Hf₃NiSb₂Ti₃ (space group P-62m)
functional: DFT-r2SCAN
calculated band gap with spin-orbit coupling: 0.00 eV

Pt₂Ru₃Y₈ (space group Cmmm)
functional: DFT-r2SCAN
calculated band gap with spin-orbit coupling: 0.00 eV

Sb₃Sc₄Se (space group Cmmm)
functional: DFT-r2SCAN
calculated band gap with spin-orbit coupling: 0.00 eV

BaCuGaIr (space group R3m)
functional: DFT-r2SCAN
calculated band gap with spin-orbit coupling: 0.00 eV